DFT results

According to r2SCAN+rVV10, Cs<sub>2</sub>OsONI<sub>5</sub> [I4mm, #107] has a strongest IR peak position of 1823 cm-1, a band strength A of the most intense infrared absorption of 1471 km/mol per formula unit, a total integrated infrared absorption intensity per unit volume of 4.66 km/mol per Å³, a strongest IR peak intensity normalized to the sum of all IR intensities of 87 % and a frequency of the highest optical mode at q = 0 neglecting LO–TO splitting of 1823 cm-1.